Calculated properties

Zr8TiNb7C16 in P-1 by r²SCAN -> unit cell volume 384.6 Å³, number of formula units Z 1, volume per atom 12.02 Å³
Pd2Cu5 in C2/m by PET-OMat-S (machine-learned potential) -> volume of the conventional unit cell (Z = 2) 180.5 Å³
Ba2CuSi3 in Fmmm by SevenNet-0 (machine-learned potential) -> conventional cell volume 1221 Å³, number of formula units Z 8, volume per atom 25.43 Å³
AlPd5Si in P4/mmm by r²SCAN -> volume of the conventional unit cell 103.7 Å³, number of formula units Z 1
MnFe3 in P4/mmm by DFT-LDA -> volume of the conventional unit cell (4 atoms) 41.47 Å³
Li2Ca2MgSn2Te6 in R-3m by r²SCAN+rVV10 -> unit cell volume (hexagonal axes) 1130 Å³, number of formula units Z 3
TiSc2CaO6 in R3 by MACE-MPA-0 (machine-learned potential) -> unit-cell volume (hexagonal axes) 364.8 Å³, number of formula units Z 3
Hg3BeTe4 in R3m by HSE -> unit cell volume (hexagonal axes, 24 atoms) 768.3 Å³
VSeF2 in R-3m by r²SCAN+U+rVV10 -> volume of the unit cell (hexagonal axes, Z = 6) 381.6 Å³
Pt4Co in I4/mmm by MACE-MPA-0 (machine-learned potential) -> unit cell volume (Z = 2) 148.8 Å³
Cd12Nd in I4/mmm by r²SCAN -> unit cell volume (Z = 2) 575.9 Å³, volume per atom 22.15 Å³
La2CaSb2Te3 in P4/nmm by r²SCAN+rVV10 -> cell volume V (16 atoms) 500.5 Å³, volume per atom 31.28 Å³